Simulation summary

When LaYZr2O7 [Imma] is calculated with r2SCAN, the convex hull distance ΔE_hull is 32 meV/atom, the cohesive energy is 7.36 eV per atom and the density ρ is 5.73 g/cm³.
When AuZnIn [No. 216] is calculated with LDA (remark: without LO-TO splitting), the ω_max(Γ) is 154 1/cm.
When Ba3Zn3In2 [No. 63] is calculated with r2SCAN, the cohesive energy is 2.27 eV per atom and the density ρ is 5.58 g/cm³.
We ran r2SCAN+rVV10 on Pm-3m PdCu3(100) on P-1 HfZrO4(001) [baddeleyite (001)] and found that its minimum atom–atom distance between film and substrate is 1.94 angstrom and its interface dipole potential is 0.48 eV.
When Ta2Nb5Ga [I4/mmm] is calculated with r2SCAN, the real permittivity ε′ at 633 nm is -12 and the imaginary permittivity ε″ at 633 nm is 24.
When ordered Ga0.875Al0.125P [No. 216] is calculated with r2SCAN, the thermal-expansion term (dE_g/dT)_TE at 300 K is 0.02 meV/K, the band gap shift due to zero-point lattice expansion is 8 meV and the thermal expansion contribution to the band gap renormalization at 300 K (including zero-point expansion) is 10 meV.
We ran r2SCAN on CsH5P2O8 [No. 2] (+1.5% equibiaxial strain in (100)) and found that its calculated band gap is 6.3 eV.
We ran HSE06 on the (111) surface plane of NiSi64 [No. 215] (Ni termination above 16 Si, from the bulk band edges) and found that its surface electron affinity (EA) is 4.3 eV.